Formula, Symmetry, Functional, Result
Al, -, HSE06, conventional cell volume (4 atoms) 65.06 Å³
CoTe (cobalt telluride), P63/mmc, LDA, volume of the conventional unit cell 65.44 Å³; number of formula units Z 2
ErMnCo4 intermetallic, F-43m, r2SCAN, volume of the unit cell 328.3 Å³; number of formula units Z 4
AgZnAsO4, I-4, AM05, cell volume 208.6 Å³; number of atoms in the cell 14
Hf15Pb6C10, P-3m1, r2SCAN, conventional cell volume 519.6 Å³; number of formula units Z 1; volume per atom 16.76 Å³
CoRh3Sb4P4, P1, PBEsol, unit cell volume 211.7 Å³; number of atoms in the cell 12
Be4TiN4 (beryllium titanium nitride), C2/c, r2SCAN, cell volume 284.8 Å³; number of formula units Z 4
TiPtAl2 intermetallic, Cmcm, r2SCAN, conventional cell volume 257.0 Å³; number of formula units Z 4
BaMg2BeSe4 (barium magnesium beryllium selenide), Ama2, HSEsol, unit-cell volume (Z = 4) 823.0 Å³
Ga, Pa-3, r2SCAN+D3(BJ), volume of the unit cell (8 atoms) 143.2 Å³
Mo3Pt2NiSi3 (molybdenum platinum nickel silicide), P3m1, BEEF-vdW, unit-cell volume (Z = 1) 149.5 Å³; volume per atom 16.62 Å³
PbIn, R-3m, LAK, conventional cell volume (hexagonal axes) 195.5 Å³; number of atoms in the cell 6
hexagonal TiB2, -, PBE, unit cell volume (3 atoms) 25.69 Å³
Mg2Ta2Sc intermetallic, I4/mmm, r2SCAN, conventional cell volume (10 atoms) 200.5 Å³
CaAuAs (calcium gold arsenide), P63mc, PET-OMAD-S (machine-learned potential), volume of the conventional unit cell (6 atoms) 130.5 Å³
TaRu3, P63/mmc, rVV10, unit cell volume 121.3 Å³; number of formula units Z 2; volume per atom 15.16 Å³